First-principles data

crystal  space group  functional  result
LaYMg2Ag4  R-3m  r2SCAN  La 5d PDOS at E_F (states/eV/La atom) 1.77; La 4f PDOS at E_F (states/eV/La atom) 0.12; Y 4d PDOS at E_F (states/eV/Y atom) 1.61; Ag 4d PDOS at E_F (states/eV/Ag atom) 0.056
Y2AuGa8  P4/mmm, tetragonal  r2SCAN  Y 4d PDOS at E_F (states/eV/Y atom) 0.41; Au 5d PDOS at E_F (states/eV/Au atom) 0.11; Ga 4s PDOS at E_F (states/eV/Ga atom) 0.091; Ga 4p PDOS at E_F (states/eV/Ga atom) 0.24
TiW  Pmmn, orthorhombic  r2SCAN  Ti 3d PDOS at E_F (states/eV/Ti atom) 1.07; W 5d PDOS at E_F (states/eV/W atom) 0.57
Ca2Ni4InGe3  P-4m2  r2SCAN  Ca 3d PDOS at E_F (states/eV/Ca atom) 0.39; Ni 3d PDOS at E_F (states/eV/Ni atom) 0.62; In 5s PDOS at E_F (states/eV/In atom) 0.047; In 5p PDOS at E_F (states/eV/In atom) 0.43; Ge 4s PDOS at E_F (states/eV/Ge atom) 0.039; Ge 4p PDOS at E_F (states/eV/Ge atom) 0.47
Fe3Rh12Ga  P4/mmm, tetragonal  r2SCAN  Fe 3d PDOS at E_F (states/eV/Fe atom) 0.43; Rh 4d PDOS at E_F (states/eV/Rh atom) 0.85; Ga 4s PDOS at E_F (states/eV/Ga atom) 0.11; Ga 4p PDOS at E_F (states/eV/Ga atom) 0.14
ScIr2B2  I4/mmm  r2SCAN  Sc 3d PDOS at E_F (states/eV/Sc atom) 0.63; Ir 5d PDOS at E_F (states/eV/Ir atom) 0.27; B 2p PDOS at E_F (states/eV/B atom) 0.16
ScHfCu4  P4/mmm, tetragonal  r2SCAN  Sc 3d PDOS at E_F (states/eV/Sc atom) 0.31; Hf 5d PDOS at E_F (states/eV/Hf atom) 0.80; Cu 3d PDOS at E_F (states/eV/Cu atom) 0.056
MgW4Ir5  P4/mmm, tetragonal  r2SCAN  W 5d PDOS at E_F (states/eV/W atom) 0.53; Ir 5d PDOS at E_F (states/eV/Ir atom) 0.36
Ca3PtAl3Si2  P-62m, hexagonal  r2SCAN  Ca 3d PDOS at E_F (states/eV/Ca atom) 0.28; Pt 5d PDOS at E_F (states/eV/Pt atom) 0.10; Al 3p PDOS at E_F (states/eV/Al atom) 0.33; Si 3p PDOS at E_F (states/eV/Si atom) 0.37
NbOsTe4  Pmn21, orthorhombic  r2SCAN+rVV10  Os 5d PDOS at E_F (states/eV/Os atom) 0.65; Nb 4d PDOS at E_F (states/eV/Nb atom) 0.40; Te 5s PDOS at E_F (states/eV/Te atom) 0.010; Te 5p PDOS at E_F (states/eV/Te atom) 0.28
CaPt4Ga2  P42/mnm, tetragonal  r2SCAN  Ca 3d PDOS at E_F (states/eV/Ca atom) 0.22; Pt 5d PDOS at E_F (states/eV/Pt atom) 0.33; Ga 4s PDOS at E_F (states/eV/Ga atom) 0.11; Ga 4p PDOS at E_F (states/eV/Ga atom) 0.26
EuAu2Cl8  I422, tetragonal  r2SCAN+rVV10  Eu 5d PDOS at E_F (states/eV/Eu atom) 0.084; Eu 4f PDOS at E_F (states/eV/Eu atom) 4.40; Au 5d PDOS at E_F (states/eV/Au atom) 0.26; Cl 3p PDOS at E_F (states/eV/Cl atom) 0.12
PrPdSn  P-62m, hexagonal  r2SCAN  Pr 5d PDOS at E_F (states/eV/Pr atom) 0.44; Pd 4d PDOS at E_F (states/eV/Pd atom) 0.12; Sn 5s PDOS at E_F (states/eV/Sn atom) 0.029; Sn 5p PDOS at E_F (states/eV/Sn atom) 0.20
Sr4Ca4Mn5Fe3O24  P1, triclinic  r2SCAN+U  Sr 4d PDOS at E_F (states/eV/Sr atom) 0.002; Ca 3d PDOS at E_F (states/eV/Ca atom) 0.003; Mn 3d PDOS at E_F (states/eV/Mn atom) 0.033; Fe 3d PDOS at E_F (states/eV/Fe atom) 0.15; O 2p PDOS at E_F (states/eV/O atom) 0.089
Ru2ZrIn  P4/mmm, tetragonal  r2SCAN  Ru 4d PDOS at E_F (states/eV/Ru atom) 0.65; Zr 4d PDOS at E_F (states/eV/Zr atom) 0.45; In 5s PDOS at E_F (states/eV/In atom) 0.013; In 5p PDOS at E_F (states/eV/In atom) 0.20
CaRhAl  Pnma, orthorhombic  r2SCAN  Ca 3d PDOS at E_F (states/eV/Ca atom) 0.27; Rh 4d PDOS at E_F (states/eV/Rh atom) 0.40; Al 3p PDOS at E_F (states/eV/Al atom) 0.52
Ca2Al3Sn  R-3m  r2SCAN  Ca 3d PDOS at E_F (states/eV/Ca atom) 0.35; Al 3p PDOS at E_F (states/eV/Al atom) 0.30; Sn 5s PDOS at E_F (states/eV/Sn atom) 0.026; Sn 5p PDOS at E_F (states/eV/Sn atom) 0.28
ScRh2Zn  P4/mmm, tetragonal  r2SCAN  Sc 3d PDOS at E_F (states/eV/Sc atom) 0.22; Rh 4d PDOS at E_F (states/eV/Rh atom) 0.39; Zn 3d PDOS at E_F (states/eV/Zn atom) 0.011
Mg2PdAu4  I4/mmm  r2SCAN  Pd 4d PDOS at E_F (states/eV/Pd atom) 0.25; Au 5d PDOS at E_F (states/eV/Au atom) 0.056
TiVB4  Immm, orthorhombic  r2SCAN  Ti 3d PDOS at E_F (states/eV/Ti atom) 0.43; V 3d PDOS at E_F (states/eV/V atom) 1.05; B 2p PDOS at E_F (states/eV/B atom) 0.057
CuTi2Te4  Fd-3m, cubic  r2SCAN+rVV10  Cu 3d PDOS at E_F (states/eV/Cu atom) 0.053; Ti 3d PDOS at E_F (states/eV/Ti atom) 1.40; Te 5s PDOS at E_F (states/eV/Te atom) 0.005; Te 5p PDOS at E_F (states/eV/Te atom) 0.11
Nb5GaB2  I4/mcm, tetragonal  r2SCAN  Nb 4d PDOS at E_F (states/eV/Nb atom) 0.63; Ga 4s PDOS at E_F (states/eV/Ga atom) 0.016; Ga 4p PDOS at E_F (states/eV/Ga atom) 0.13; B 2p PDOS at E_F (states/eV/B atom) 0.14
CaIn5  Cmmm, orthorhombic  r2SCAN  Ca 3d PDOS at E_F (states/eV/Ca atom) 0.34; In 5s PDOS at E_F (states/eV/In atom) 0.090; In 5p PDOS at E_F (states/eV/In atom) 0.31
TiAl3-type Pd3In  I4/mmm  r2SCAN  Pd 4d PDOS at E_F (states/eV/Pd atom) 0.27; In 5s PDOS at E_F (states/eV/In atom) 0.070; In 5p PDOS at E_F (states/eV/In atom) 0.29